DFT results

CoMo$_2$Sb$_2$O$_{10}$ (C2/c, No. 15) | r2SCAN+U shifted to the HSE06 gap | refractive index n (λ → ∞) 2.29 | high-frequency relative permittivity 5.23 | n(589 nm) 2.40 | optical birefringence (λ → ∞) 0.202 | birefringence value (Δn) at λ = 589 nm 0.247 | V$_d$ 14
BaYCuCoO$_5$ (P4/nmm, No. 129) | r2SCAN+U shifted to the HSE06 gap | refractive index n (λ → ∞) 2.32 | high-frequency relative permittivity 5.39 | n(589 nm) 2.52 | optical birefringence (λ → ∞) 0.066 | birefringence value (Δn) at λ = 589 nm 0.109 | photon energy at which the direct absorption coefficient reaches 1 μm⁻¹ 2.81 eV